Simulation summary

We ran DFT-PBEsol on 15R-silicon carbide (R3m, rhombohedral) (+1.6% uniaxial strain along [1-100]) and found that its average electron effective mass is 0.34 m_0. Measurements on unstrained SiC (15R, R3m) find an electron mass of 1 m_e.

We ran HSE06+SOC on electrons in monoclinic ScSe2 (C2/m, monoclinic) and found that its thermoelectric power at 900 K and a carrier density of 1e+18 cm⁻³ is -689 μV K⁻¹, its thermoelectric power at 900 K and a carrier density of 1e+19 cm⁻³ is -491 μV K⁻¹, its thermoelectric power at 900 K and a carrier density of 1e+20 cm⁻³ is -295 μV K⁻¹ and its thermoelectric power at 900 K and a carrier density of 1e+21 cm⁻³ is -123 μV K⁻¹.

We ran DFT (r2SCAN) on Y2PdCu3 (Fmmm) and found that its computed bandgap is 0.00 eV.

We ran DFT (r2SCAN) on monoclinic NbAmCa2O6 (Pc, monoclinic) and found that its unsigned on-site spin magnetic moment (Am, w/ SOC) is 5.13 Bohr magnetons and its total spin magnetic moment with spin-orbit coupling is 5.83 μB per formula unit.